First-principles data

At the PET-OMat-S (machine-learned potential) level, AlPdSr (No. 189) shows a formation energy of -0.57 eV/atom. According to r²SCAN, CoMnSb (No. 225) has a formation energy of -0.19 eV/atom. At the HSE06 level, Ni3Co4Ag (No. 156) (remark: doubtful: the cell isn't fully relaxed) shows a formation energy of -0.01 eV/atom. At the r2SCAN+U level, Co35BO36 (No. 6) shows a formation energy of -1.25 eV/atom. At the r2SCAN+U level, NiBiPoO6 (No. 163) shows a formation energy of -1.00 eV/atom. According to r²SCAN, Al2La13 (No. 2) has a formation energy of -0.10 eV/atom. At the r²SCAN level, Zn2SnS4 (I-4) shows a formation energy of -0.73 eV/atom. According to PBEsol, VYNO (No. 123) has a formation energy of -1.79 eV/atom. According to r²SCAN, FeLaSr2O6 (No. 225) (remark: not the ground state) has a formation energy of -2.59 eV/atom. According to r²SCAN, Ba2Cu2CmNbO8 (No. 123) has a formation energy of -2.56 eV/atom. At the r²SCAN level, PdNi2Cr (No. 123) shows a formation energy of 0.02 eV/atom. According to r²SCAN, CrPd6Te (P4/mmm) has a formation energy of -0.17 eV/atom. At the r²SCAN level, Al5Mg3Sr4 (No. 194) shows a formation energy of -0.21 eV/atom. At the r²SCAN level, Al4CuTi2 (No. 166) shows a formation energy of -0.13 eV/atom. According to BEEF-vdW, SnCu6 (No. 166) has a formation energy of 0.05 eV/atom. At the r²SCAN level, Au3Pt (No. 12) shows a formation energy of 0.02 eV/atom.